Calculated properties

amorphous Al0.73Hf0.2Y0.07O1.6
functional: r2SCAN+rVV10
remark: a learned potential made the glass; this method failed its lab check; its conductivities tend to be low
κ_AF at 600 K: 1.30 W/(m·K)

amorphous Ge47In13Te40
functional: r2SCAN+rVV10
remark: a learned potential made the glass; this method failed its lab check; its conductivities tend to be low
κ_AF at 600 K: 0.174 W/(m·K)

amorphous Ti0.62Bi0.38O1.81
functional: r2SCAN+rVV10
remark: a learned potential made the glass; this method failed its lab check; its conductivities tend to be low
κ_AF at 600 K: 0.959 W/(m·K)

amorphous Sn0.75Zr0.11In0.09Zn0.05O1.905
functional: r2SCAN+rVV10
remark: a learned potential made the glass; this method failed its lab check; its conductivities tend to be low
κ_AF at 100 K: 0.439 W/(m·K)
κ_AF at 150 K: 0.593 W/(m·K)
κ_AF at 200 K: 0.702 W/(m·K)
κ_AF at 250 K: 0.779 W/(m·K)
κ_AF at 400 K: 0.900 W/(m·K)
κ_AF at 500 K: 0.936 W/(m·K)

amorphous Si0.37As0.33Se0.3
functional: r2SCAN+rVV10
remark: a learned potential made the glass; this method failed its lab check; its conductivities tend to be low
κ_AF at 600 K: 0.201 W/(m·K)

amorphous Ge0.05Se0.95
functional: r2SCAN+rVV10
remark: a learned potential made the glass; this method failed its lab check; its conductivities tend to be low
κ_AF at 600 K: 0.133 W/(m·K)

amorphous Al87La13 oxide
functional: r2SCAN+rVV10
remark: a learned potential made the glass; this method failed its lab check; its conductivities tend to be low
κ_AF at 600 K: 1.47 W/(m·K)

amorphous Ga0.06Ge0.13Sb0.28Te0.53
functional: r2SCAN+rVV10
remark: a learned potential made the glass; this method failed its lab check; its conductivities tend to be low
κ_AF at 600 K: 0.163 W/(m·K)